compound, symmetry, functional, result
Rb2RhAgH6 (rubidium rhodium silver hydride), P-3m1, r2SCAN, main component V_zz of the EFG tensor at Ag -21.0 ×10²¹ V/m²; silver electric field gradient (EFG) asymmetry parameter 0.00; main component V_zz of the EFG tensor at H 0.97 ×10²¹ V/m²; hydrogen electric field gradient (EFG) asymmetry parameter 0.08; magnitude of C_Q(H) 0.067 MHz; highest H NQR frequency 0.052 MHz
SrCeP2 (strontium cerium phosphide), R-3m, r2SCAN+rVV10, main component V_zz of the EFG tensor at P 0.75 ×10²¹ V/m²; phosphorus electric field gradient (EFG) asymmetry parameter 0.00
Zr8Te2S, C2/m, r2SCAN, main component V_zz of the EFG tensor at Te -9.67 ×10²¹ V/m²; tellurium electric field gradient (EFG) asymmetry parameter 0.20; main component V_zz of the EFG tensor at S -1.90 ×10²¹ V/m²; sulfur electric field gradient (EFG) asymmetry parameter 0.19; magnitude of C_Q(S) 3.19 MHz; highest S NQR frequency 1.60 MHz
LaIn4SnS8, R3m, r2SCAN+rVV10, main component V_zz of the EFG tensor at La -12.8 ×10²¹ V/m²; lanthanum electric field gradient (EFG) asymmetry parameter 0.00; magnitude of C_Q(La) 63.7 MHz; highest La NQR frequency 13.7 MHz; main component V_zz of the EFG tensor at Sn -5.28 ×10²¹ V/m²; tin electric field gradient (EFG) asymmetry parameter 0.00
La5Ga2Te (lanthanum gallium telluride), I4/mcm, r2SCAN, main component V_zz of the EFG tensor at Ga -5.14 ×10²¹ V/m²; gallium electric field gradient (EFG) asymmetry parameter 0.01; magnitude of C_Q(Ga) 21.3 MHz; highest Ga NQR frequency 10.6 MHz; main component V_zz of the EFG tensor at Te -6.12 ×10²¹ V/m²; tellurium electric field gradient (EFG) asymmetry parameter 0.00
BiSn2Cl7 (bismuth tin chloride), C2/c, r2SCAN+rVV10, main component V_zz of the EFG tensor at Bi 18.0 ×10²¹ V/m²; bismuth electric field gradient (EFG) asymmetry parameter 0.82; magnitude of C_Q(Bi) 184 MHz; highest Bi NQR frequency 28.8 MHz; main component V_zz of the EFG tensor at Sn -19.7 ×10²¹ V/m²; tin electric field gradient (EFG) asymmetry parameter 0.30
Tl3Re2NBr10, I4/mmm, r2SCAN+rVV10, main component V_zz of the EFG tensor at Re -22.2 ×10²¹ V/m²; rhenium electric field gradient (EFG) asymmetry parameter 0.01; magnitude of C_Q(Re) 1041 MHz; highest Re NQR frequency 312 MHz; main component V_zz of the EFG tensor at N -5.42 ×10²¹ V/m²; nitrogen electric field gradient (EFG) asymmetry parameter 0.00
BiFeIO6, P-31c, r2SCAN, main component V_zz of the EFG tensor at I 0.41 ×10²¹ V/m²; iodine electric field gradient (EFG) asymmetry parameter 0.00; magnitude of C_Q(I) 6.81 MHz; highest I NQR frequency 2.04 MHz; main component V_zz of the EFG tensor at O 11.8 ×10²¹ V/m²; oxygen electric field gradient (EFG) asymmetry parameter 0.62
Cu2HgSnTe2S2, Fmm2, r2SCAN+rVV10, main component V_zz of the EFG tensor at Cu 2.01 ×10²¹ V/m²; copper electric field gradient (EFG) asymmetry parameter 0.42; magnitude of C_Q(Cu) 10.7 MHz; highest Cu NQR frequency 5.50 MHz; main component V_zz of the EFG tensor at Sn 3.52 ×10²¹ V/m²; tin electric field gradient (EFG) asymmetry parameter 0.29
Y-Rh-Ga compound YRh2Ga2, I4/mmm, r2SCAN, main component V_zz of the EFG tensor at Y -7.42 ×10²¹ V/m²; yttrium electric field gradient (EFG) asymmetry parameter 0.00; main component V_zz of the EFG tensor at Rh 3.27 ×10²¹ V/m²; rhodium electric field gradient (EFG) asymmetry parameter 0.00; main component V_zz of the EFG tensor at Ga 1.90 ×10²¹ V/m²; gallium electric field gradient (EFG) asymmetry parameter 0.00
CaAg2Al2, I4/mmm, r2SCAN, main component V_zz of the EFG tensor at Ca 1.41 ×10²¹ V/m²; calcium electric field gradient (EFG) asymmetry parameter 0.00; magnitude of C_Q(Ca) 1.39 MHz; highest Ca NQR frequency 0.298 MHz; main component V_zz of the EFG tensor at Ag -1.89 ×10²¹ V/m²; silver electric field gradient (EFG) asymmetry parameter 0.00
C2H2N8O3Pb, C2/c, r2SCAN+rVV10, main component V_zz of the EFG tensor at Pb 9.47 ×10²¹ V/m²; lead electric field gradient (EFG) asymmetry parameter 0.85; main component V_zz of the EFG tensor at C 1.43 ×10²¹ V/m²; carbon electric field gradient (EFG) asymmetry parameter 0.46; main component V_zz of the EFG tensor at H 3.64 ×10²¹ V/m²; hydrogen electric field gradient (EFG) asymmetry parameter 0.13
Ca-Cu-Ga-Sn compound Ca3CuGa3Sn2, P-62m, r2SCAN, main component V_zz of the EFG tensor at Sn -25.9 ×10²¹ V/m²; tin electric field gradient (EFG) asymmetry parameter 0.00
Au-In-Al compound Au8In2Al, Immm, r2SCAN, main component V_zz of the EFG tensor at In -10.9 ×10²¹ V/m²; indium electric field gradient (EFG) asymmetry parameter 0.05; magnitude of C_Q(In) 203 MHz; highest In NQR frequency 33.9 MHz; main component V_zz of the EFG tensor at Al 2.40 ×10²¹ V/m²; aluminum electric field gradient (EFG) asymmetry parameter 0.84
KAgHgBr5 (potassium silver mercury bromide), C2/c, r2SCAN+rVV10, main component V_zz of the EFG tensor at K 1.16 ×10²¹ V/m²; potassium electric field gradient (EFG) asymmetry parameter 0.93; magnitude of C_Q(K) 1.70 MHz; highest K NQR frequency 0.963 MHz; silver electric field gradient (EFG) asymmetry parameter 0.88
BaLa2Zn6, P6/mmm, r2SCAN, main component V_zz of the EFG tensor at Ba 7.95 ×10²¹ V/m²; barium electric field gradient (EFG) asymmetry parameter 0.00; magnitude of C_Q(Ba) 45.4 MHz; highest Ba NQR frequency 22.7 MHz; main component V_zz of the EFG tensor at La -0.75 ×10²¹ V/m²; lanthanum electric field gradient (EFG) asymmetry parameter 0.00